DFT results

With HSE06 hybrid DFT, we obtain for CdTeAt (C2/m) a computed monolayer bandgap Eg of 2.21 eV.
With r2SCAN+rVV10, we obtain for AuSnSe4 (C2/m) a computed monolayer bandgap Eg of 0.00 eV.
With HSE06 hybrid DFT, we obtain for germanium monoxide (Imm2) a computed monolayer bandgap Eg of 3.82 eV.
With HSE06 hybrid DFT, we obtain for Pb2CdO2IBr (Cm) a computed monolayer bandgap Eg of 3.52 eV.